Computed values

tetragonal Ba2TbNbO6 (#87), temp. 300 K by r²SCAN → size of cubic forces relative to harmonic forces in per cent for classical thermal motion 14, percentage share of four-phonon interactions in the scattering of heat-conducting phonons 25, tunnelling contribution as a percentage of thermal conductivity 29
monoclinic NdTaO4 (#13), temp. 300 K by r²SCAN → size of cubic forces relative to harmonic forces in per cent for classical thermal motion 14, percentage share of four-phonon interactions in the scattering of heat-conducting phonons 4, tunnelling contribution as a percentage of thermal conductivity 4
rhombohedral CaFeSn(PO4)3 (#161), temp. 300 K by r²SCAN+U → size of cubic forces relative to harmonic forces in per cent for classical thermal motion 13
V2S3 (P-1), at 300 K by r²SCAN → size of cubic forces relative to harmonic forces in per cent for classical thermal motion 18, percentage share of four-phonon interactions in the scattering of heat-conducting phonons 27
ilmenite-type CaSnO3, temp. 600 K by r²SCAN → size of cubic forces relative to harmonic forces in per cent for classical thermal motion 21, percentage share of four-phonon interactions in the scattering of heat-conducting phonons 6, tunnelling contribution as a percentage of thermal conductivity 8
alpha-LiGaO2, temp. 300 K by r²SCAN → size of cubic forces relative to harmonic forces in per cent for classical thermal motion 16, percentage share of four-phonon interactions in the scattering of heat-conducting phonons 10, tunnelling contribution as a percentage of thermal conductivity 4
hexagonal AgCuFe2O4 (#187), temp. 300 K by r²SCAN+U → size of cubic forces relative to harmonic forces in per cent for classical thermal motion 18, percentage share of four-phonon interactions in the scattering of heat-conducting phonons 13, tunnelling contribution as a percentage of thermal conductivity 1
rhombohedral Sc2S3 (#148), temp. 600 K by r²SCAN → size of cubic forces relative to harmonic forces in per cent for classical thermal motion 25, percentage share of four-phonon interactions in the scattering of heat-conducting phonons 8, tunnelling contribution as a percentage of thermal conductivity 13
YbI2 (P-3m1), at 300 K by r²SCAN+rVV10 → size of cubic forces relative to harmonic forces in per cent for classical thermal motion 25, percentage share of four-phonon interactions in the scattering of heat-conducting phonons 13, tunnelling contribution as a percentage of thermal conductivity 1
Ca2Ga2O2Se3 (P-3m1), at 600 K by r²SCAN+rVV10 → size of cubic forces relative to harmonic forces in per cent for classical thermal motion 27, percentage share of four-phonon interactions in the scattering of heat-conducting phonons 11, tunnelling contribution as a percentage of thermal conductivity 5
hexagonal Zr5Ge3 (#193), temp. 600 K by r²SCAN → size of cubic forces relative to harmonic forces in per cent for classical thermal motion 18, percentage share of four-phonon interactions in the scattering of heat-conducting phonons 11, tunnelling contribution as a percentage of thermal conductivity 5
tetragonal Sr3Mn2O6 (#139), temp. 300 K by r²SCAN+U → size of cubic forces relative to harmonic forces in per cent for classical thermal motion 15, percentage share of four-phonon interactions in the scattering of heat-conducting phonons 8, tunnelling contribution as a percentage of thermal conductivity 6